Computed values

DFT-r2SCAN predicts that FePSe (Immm) has a magnetic moment per atom of 0.59 Bohr magnetons per atom.

r2SCAN+rVV10 gives amorphous Si80Ti20 oxide (remark: a learned potential made the glass) a material density of 2.435 g/cm^3, a Young's modulus of 63.562 GPa, an average cation CN of 4.074, an average nearest-neighbor bond length of 1.665 Å and a formation energy per atom of -3.019 eV/atom.

r2SCAN+U predicts that iron monoxide (FeO) (C2/c, monoclinic) (at 600 kelvin) has an intragranular κ_lat along the a axis (grain size 100 nm) of 3.6 W m⁻¹ K⁻¹, a lattice contribution to the thermal conductivity along b within one grain of size 100 nm of 4.4 W m⁻¹ K⁻¹ and a grain-interior phonon thermal conductivity parallel to c at 100 nm grain size of 3.2 W m⁻¹ K⁻¹.

MACE-MPA-0 (machine-learned potential) predicts that Sn6SiO8 (F-43m, cubic) has a formation energy per atom of -1.74 eV/atom.

DFT-r2SCAN predicts that NdGa2 (P6/mmm, hexagonal) has an interband contribution to ε_2 at 0.5 eV of 8.2, an interband contribution to ε_2 at 0.75 eV of 7.4, an interband contribution to ε_2 at 1 eV of 11, an interband contribution to ε_2 at 1.25 eV of 14, an interband contribution to ε_2 at 1.5 eV of 21 and an interband contribution to ε_2 at 2 eV of 9.8.

r2SCAN with HSE06 band edges predicts that a S interstitial in ScInS2 (R-3m, rhombohedral) (in the growth limit that most favours this defect) (remark: further charges may be stable) has a defect formation energy at the valence band maximum (q = 0) of 2.35 eV, a defect formation energy at the valence band maximum (q = -1) of 2.97 eV and a defect formation energy at the valence band maximum (q = -2) of 3.14 eV.

DFT-r2SCAN predicts that Zr3Rh2PdAl3 (P-62m, hexagonal) has a modulus of rigidity (G) of 58.5 GPa, a Young's modulus of 156 GPa, a ν of 0.33, a D_calc of 7.11 g/cm^3, a bulk modulus of 155 GPa and a universal anisotropy of 1.3.

r2SCAN+rVV10 with HSE06 band edges predicts that Cmcm Sr3Sn2O7(100) on R-3m NaHoS2(10-14) (remark: 4f levels left out) has a VBO (Sr3Sn2O7 relative to NaHoS2) of -2.02 eV and a CBO (Sr3Sn2O7 relative to NaHoS2) of -1.00 eV.

r2SCAN+rVV10 predicts that CaNi (P6_3/mmc, hexagonal) has a g(E_F) of 0.67 per eV per atom.

r2SCAN with spin–orbit coupling gives electrons in LiNb3O8 (Cmcm) a maximum power factor divided by relaxation time at 300 K of 9.7 ×10¹⁰ W/(m K² s), a maximum power factor divided by relaxation time at 600 K of 21 ×10¹⁰ W/(m K² s) and a maximum power factor divided by relaxation time at 900 K of 28 ×10¹⁰ W/(m K² s).

HSE12s predicts that NiAgIr6 (P4/mmm) (on the lattice of PtAgIr6) (remark: doubtful: the run may have ended in a false, metastable or unconverged electronic or spin state) has a D(E) averaged from about 0.2 eV below to about 0.2 eV above E_F of 0.602 states/eV per atom, a spin polarization P close to the Fermi level of -28.05 % and a largest on-site spin moment of 1.373 μB.

r2SCAN with spin–orbit coupling gives Co5B2P (I4/mcm) a μ₀M_spin of 0.93 T.

DFT-r2SCAN gives ordered BaAu2Sn0.5Ge1.5 (P-4m2, tetragonal) a bare Drude plasma energy of 4.64 eV, a lowest unscreened intraband plasma energy over electric-field directions of 3.55 eV, a first (lowest) plasmon energy of 11.70 eV, a −ε′/ε″ (633 nm) of 0.27, a fraction of incident sunlight absorbed by an opaque specimen of 40 % and a visible transmittance T_vis at a film thickness of 10 nm of 34 %.

DFT-r2SCAN predicts that RbCd(SO4)2 (P-3) has an electric field gradient (EFG) V_zz at rubidium nuclei of 4.06 ×10²¹ V/m², an EFG asymmetry parameter η at the Rb site of 0.00, a magnitude of C_Q(Rb) of 13.1 MHz, a highest ν_NQR(Rb) of 6.56 MHz, an electric field gradient (EFG) V_zz at cadmium nuclei of -3.18 ×10²¹ V/m² and an EFG asymmetry parameter η at the Cd site of 0.00.

DFT-HSE06 gives a Si-on-Hf antisite defect paired with a Si-on-Hf antisite defect in zircon-type hafnium(IV) silicate (remark: some electrons of Si_Hf–Si_Hf(-4) may be the host's own; Si_Hf–Si_Hf(-4) may not be converged) a metastable (3-/4-) CTL above the VBM of 6.10 eV and a metastable (3-/4-) CTL below the CBM of 1.14 eV.

DFT-r2SCAN gives CaCuF6 (P-1) a bulk-to-shear modulus ratio of 2.58, a longitudinal wave velocity of 4.23 km s⁻¹, a transverse speed of sound of 2.14 km s⁻¹, an average elastic wave velocity v_m of 2.40 km s⁻¹, a T_Debye of 307 K and a minimum lattice contribution to the thermal conductivity of 0.87 W m⁻¹ K⁻¹.

DFT-r2SCAN gives Sr2CaBiO6 (P21/c) a ρλ along the worst axis of 129 ×10⁻¹⁶ Ω m² and a current spin polarization of -100 %.

DFT-r2SCAN gives InAlO (P2_1/c, monoclinic) a magnetic moment per atom of 0.00 Bohr magnetons per atom.

r2SCAN+U predicts that BiMg2FeO6 (R3, rhombohedral) has a minimum iron–oxygen bond distance d_min of 1.97 Å, a minimum magnesium–oxygen bond distance d_min of 2.03 Å and a minimum bismuth–oxygen bond distance d_min of 2.07 Å.

DFT-r2SCAN gives Sr2Cu3AuSn4 (P-4m2, tetragonal) a dip position in the reflection spectrum of 520 nm and a R at the reflectance dip of 38 %.

r2SCAN with HSE06 band edges predicts that Mn on Li's site in LiTa3O8 (C2/c) (in the growth that favours it most) (remark: further charges may be stable) has a defect formation enthalpy with the Fermi energy at midgap of -1.92 eV.

r2SCAN+rVV10 gives CuInZrTe3 (Cmcm, orthorhombic) a plasma frequency ω_p of 0.29 eV, a r.m.s. Fermi speed of 2.23 ×10⁵ m/s, a minimum unscreened plasma frequency of 0.21 eV, a ħω_p (max) of 0.37 eV and an electrical resistivity times electron mean free path (ρ·λ) for transport along the best axis of 925 ×10⁻¹⁶ Ω m².

r2SCAN+U predicts that Sr3CaFe4O12 (Amm2) has an electric field gradient (EFG) V_zz at calcium nuclei of -1.11 ×10²¹ V/m², an EFG asymmetry parameter η at the Ca site of 0.25, a magnitude of C_Q(Ca) of 1.10 MHz, a highest ν_NQR(Ca) of 0.233 MHz, an electric field gradient (EFG) V_zz at iron nuclei of 0.41 ×10²¹ V/m² and an EFG asymmetry parameter η at the Fe site of 0.61.

r2SCAN+rVV10 predicts that Fm-3m Pb(110) on F-43m TiPtGe(110) (remark: this method failed a lab check: work of separation) has a work of separation of 1.73 J/m2.

r2SCAN with spin–orbit coupling gives Co5Ni6Rh (Cmmm, orthorhombic) an orbital magnetic moment of rhodium with spins along the b axis of 0.050 μB.

DFT-r2SCAN gives strontium metagermanate (SrGeO3) (P2_12_12_1, orthorhombic) a minimum germanium–oxygen bond distance d_min of 1.72 Å and a minimum strontium–oxygen bond distance d_min of 2.49 Å.

DFT-r2SCAN gives Rb3NiH6 (Fm-3m) an incompressibility of 21 GPa.

Experimentally, LaB6 (Pm-3m) has a = 4.156 Å (cubic hexaboride). DFT-r2SCAN gives lanthanum hexaboride (LaB6) (Pm-3m, cubic) a lattice parameter along the a axis of 4.153 Å.

SevenNet-0 (machine-learned potential) predicts that Ti5Ga (Cmmm, orthorhombic) (remark: doubtful: it relaxed to a cell whose proportions differ from the given one's by over 8%) has a softest optical mode frequency at q = 0 (negative if unstable) of 90.74 cm⁻¹.

DFT-r2SCAN predicts that LaBiAl2O6 (Imm2, orthorhombic) (at 600 kelvin) has a frequency at 50% cumulative lattice thermal conductivity for 100 nm grains of 200 cm⁻¹ and a frequency at 90% cumulative lattice thermal conductivity for 100 nm grains of 535 cm⁻¹.

r2SCAN+SOC predicts that the (11-20) surface of MgHf2C (R-3m, rhombohedral) (8.1-Å-thick slab) has a D(E) averaged from about 0.2 eV below to about 0.2 eV above E_F of 0.750 states/eV per atom.

r2SCAN with spin–orbit coupling predicts that electrons in Ca2P2S6 (P21/c) has a 900 K Seebeck coefficient when doped to 1e+18 carriers per cubic centimeter of -775 μV/K, a 900 K Seebeck coefficient when doped to 1e+19 carriers per cubic centimeter of -576 μV/K, a 900 K Seebeck coefficient when doped to 1e+20 carriers per cubic centimeter of -379 μV/K and a 900 K Seebeck coefficient when doped to 1e+21 carriers per cubic centimeter of -186 μV/K.